Calculated properties

Nb4SiBi2 (101) [I4/mcm, tetragonal], film 11.1 angstroms in thickness; r2SCAN meta-GGA; electron work function 3.9 eV
NaBTiO4 [I-4], (100) surface, 4.9 Å film; PBEsol+DMFT; largest screened d-shell local moment in the paramagnetic phase 0.000 μB; instantaneous d-shell moment (maximum over sites) 1.208 μB
chalcopyrite AgAlTe2; HSEsol; magnetization M 0.0 μB/atom
wurtzite AlSb [P63mc], Sb on Al's site, in the growth that favours it most; r2SCAN+rVV10 with HSE06 band edges (remark: further charges may be stable); defect formation energy at the valence band maximum (q = +2) 0.52 eV; defect formation energy at the valence band maximum (q = +1) 0.82 eV; defect formation energy at the valence band maximum (q = 0) 1.54 eV; defect formation energy at the valence band maximum (q = -1) 3.13 eV; defect formation energy at the valence band maximum (q = -2) 4.52 eV; defect formation energy at the valence band maximum (q = -3) 6.54 eV
Y3C2 (0001) [P-3m1, trigonal], Y-terminated, with C beneath; r2SCAN+rVV10; electron work function 3.7 eV
omega-phase Zr; r2SCAN meta-GGA; relative change in cell parameter a (%) for a relative volume change of 1% 0.34; linear strain along c (%) per 1% increase in volume 0.31
TiC/Ge (111) contact; r2SCAN with HSE06 band edges (remark: this method failed its lab check); Schottky barrier to the conduction band 0.70 eV; Schottky barrier to the valence band -0.05 eV
CdZnGe2P4 [I-4]; r2SCAN meta-GGA (remark: signs depend on the cell's orientation); piezoelectric constant d14 0.4 pC/N; piezoelectric constant d15 0.0 pC/N; piezoelectric constant d31 -0.2 pC/N; piezoelectric constant d36 -1.6 pC/N
Cu3B7O13Br [F-43c]; r2SCAN meta-GGA; heat of formation -2.1 eV per atom
Sc8Au6ZnIn [C2/m]; PET-OMAD-S (machine-learned potential); mean atomic volume 19 Å³ per atom
Mg [P63/mmc, hexagonal]; r2SCAN meta-GGA; resistivity–mean free path product along the worst axis 10.7 ×10⁻¹⁶ Ω m²
VCr2 [Cmcm]; r2SCAN meta-GGA; normalized volume derivative of the magnetic moment, (V/M)(dM/dV) 2.93; bulk modulus 115 GPa